[r2SCAN+rVV10] IrO₂(100) on top of LaCuO₃(101̄4): W_sep = 3.23 J/m2, minimum atom–atom distance between film and substrate = 1.89 Å, work function of IrO₂ minus that of LaCuO₃ = 0.21 eV
[PBEsol] MnCu₈ (I4/mmm, No. 139), on the lattice of MnPt8: lowest optical phonon frequency at Γ (imaginary shown as negative) = 81.16 cm^-1
[r2SCAN with HSE06 band edges] DyBi₂O₄I (P4/mmm, No. 123), V_I defect (remark: 4f levels left out): (+/0) donor level above the valence band = 2.17 eV, donor ionization energy (+/0) = 0.00 eV
[HSE06] Gd₃RbK₂S₆ (C2/m, No. 12): hole effective mass (harmonic mean over directions) = 0.524 m_0, VRH shear modulus G = 27.72 GPa, Young's modulus (Voigt–Reuss–Hill average) = 68.68 GPa, max. atomic spin moment ms = 7.018 Bohr magnetons, Poisson's ratio (Voigt–Reuss–Hill average) = 0.239, polycrystalline longitudinal elastic wave velocity vl = 4.379 km/s